Simulation summary

ordered Hf₀.₅Ti₀.₅N (No. 123), dilute Al impurity by DFT (r2SCAN) (remark: it replaces Ti; with a chemical potential of -2.13 eV for the replaced atom) => heat of solution with respect to the pure elemental solute -0.42 eV
cesium praseodymium sulfide CsPrS₂ (No. 166), hole trapped by its own lattice distortion by r²SCAN+rVV10 => EST 0.08 eV, Et − Ev 0.45 eV, structural distortion energy ΔE_dist 0.37 eV
O₆RbSe₂Y (No. 62) by r²SCAN shifted to the HSE06 gap => absorption threshold for vertical transitions at α = 1 μm⁻¹ 5.96 eV, theoretical energy difference ΔE (absorption onset minus band gap) 0.22 eV, absorption threshold for vertical transitions at α = 10 μm⁻¹ 6.11 eV, direct-transition absorption coefficient α(589 nm) 0.00 per μm, ideal PCE at 0.5 μm absorber thickness (direct transitions only) 0.0 %
Na-Ca-Zn-Bi compound Na₂CaZnBi₂ (No. 26) by r²SCAN+rVV10 => electronic density of states at the Fermi level N(EF) 0.003 per eV per atom
potassium scandium neptunium selenide K₂Sc₂NpSe₆ (No. 12) by r²SCAN+rVV10 => formation energy from the elements -1.81 eV atom⁻¹
Ba₃InIrO₉Ru (No. 186) by hybrid DFT (HSE06) => theoretical minimum direct energy gap 1.48 eV
scandium iridium gold carbide Sc₂IrAuC (No. 123) by DFT (r2SCAN) => product of resistivity and electron mean free path along the least favourable axis 23.4 ×10⁻¹⁶ Ω m²
La-Co-Ni compound La₈Co₂Ni (No. 8) by DFT (r2SCAN) => product of resistivity and electron mean free path along the least favourable axis 42.8 ×10⁻¹⁶ Ω m²
silver nickel scandium fluoride Ag₂NiScF₇ (No. 44), migration of the silver vacancy, ion charge: 1, path: the easiest by r²SCAN+U on a learned potential's paths => migration energy barrier 0.09 eV
HI₂Tl (No. 14) by r²SCAN+rVV10 => V/N 34.2 A^3/atom
AsMgNaO₄ (No. 82) by DFT (r2SCAN) (remark: doubtful) => hole effective mass (harmonic mean over directions) 5.903 mₑ
DyGeTe3 (P-31m) by HSE06+D3(BJ) => V/N 31.0 A^3/atom
silver silicide Ag₅Si (No. 189) by MN12-SX => theoretical electronic band gap 0.00 eV
strontium yttrium oxide Sr₃Y₂O₆ (No. 139), holes by HSE06 + SOC => max. power factor/τ (T = 300 K) 5.8 ×10¹⁰ W/(m K² s), max. power factor/τ (T = 600 K) 19 ×10¹⁰ W/(m K² s), max. power factor/τ (T = 900 K) 35 ×10¹⁰ W/(m K² s)
Ag₂O₂Te (No. 166) by r²SCAN+rVV10 => V/N 19.1 A^3/atom
Ir-Ni-Cu-Al compound IrNiCuAl (No. 216), using the IrPtCuAl cell parameters by N12 => mean density of states in a window of roughly ±0.2 eV centred on EF 0.483 states/eV per atom, Fermi velocity averaged over the Fermi surface 4.381 10⁵ m/s, largest on-site spin moment 0.000 μB
scandium molybdenum carbide Sc₂MoC₂ (No. 15) by DFT (r2SCAN) => average atomic basin volume of scandium from Bader analysis 11.1 Å^3, average atomic basin volume of molybdenum from Bader analysis 19.6 Å^3, average atomic basin volume of carbon from Bader analysis 14.2 Å^3
AuHSe₂ (No. 12) by r²SCAN+rVV10 => V/N 20.3 A^3/atom
monoclinic HfO₂, vacant hafnium site neighboring a hydrogen interstitial by hybrid DFT (HSE06) (remark: the host may rearrange around v_Hf–H_i(-5); v_Hf–H_i(-5) may not be converged; v_Hf(-4) may not be converged) => binding energy of the complex (positive = bound) for Vac_Hf[-4] + Hᵢ[-1] ⇌ (Vac_Hf–Hᵢ)[-5] 0.02 eV
zinc gallium sulfide ZnGa₂S₄ (No. 164), 2 GPa by r²SCAN+D3(BJ) => CBM effective mass 0.25 mₑ
ordered Mg₀.₅Zn₀.₅O (No. 166) by DFT (r2SCAN) => frequency of the most intense Raman mode 306 cm⁻¹, area percentage of the strongest Raman peak 73, Raman scattering efficiency of the most intense mode 43 ×10⁻⁹ per cm per sr, combined scattering efficiency of all Raman-active modes 58 ×10⁻⁹ per cm per sr, mean optical dielectric constant 3.71
(210)-oriented ordered AlSb₀.₇₅As₀.₂₅ surface (No. 215), outermost layer a half layer of SbAs, subsurface Al by r²SCAN+rVV10 => theoretical surface electronic gap 0.80 eV
SSeW (No. 164), sulfur antisite on the tungsten site by r²SCAN+rVV10 with HSE06 band edges => number of unpaired spins in charge state 0 0.00, number of unpaired spins in charge state -1 1, number of unpaired spins in charge state -2 0.00
GeK₄Se₆Sn (No. 1) by r²SCAN+rVV10 => average atomic basin volume of potassium from Bader analysis 22.5 Å^3, average atomic basin volume of tin from Bader analysis 21.6 Å^3, average atomic basin volume of germanium from Bader analysis 16.1 Å^3, average atomic basin volume of selenium from Bader analysis 42.1 Å^3